TaNb5W (space group Cm) / PET-OMAD-S (machine-learned potential) / cell volume (14 atoms): 241.9 Å³ / volume per atom: 17.28 Å³
Pd7Nb3Te2 (space group Immm, orthorhombic) / r2SCAN meta-GGA / cell volume (24 atoms): 465.8 Å³
HgLiFrS2 (space group I-4m2, tetragonal) / TPSS / cell volume (Z = 2): 267.7 Å³
WAcLuO6 (space group P21/m, monoclinic) / r2SCAN meta-GGA / cell volume: 271.4 Å³ / number of atoms in the cell: 18 / volume per atom: 15.08 Å³
As2O2Te (space group I4/mmm, tetragonal) / r2SCAN meta-GGA / cell volume (10 atoms): 158.7 Å³
BiK3Te4 (space group I-43m, cubic) / r2SCAN meta-GGA / cell volume: 628.4 Å³ / number of atoms in the cell: 16 / volume per atom: 39.27 Å³
Na2FeBr4 (space group Cmmm) / r2SCAN+U / cell volume: 396.5 Å³ / number of atoms in the cell: 14
TaTl3S4 (space group I-43m, cubic) / DFT-LDA / cell volume: 416.2 Å³ / number of formula units Z: 2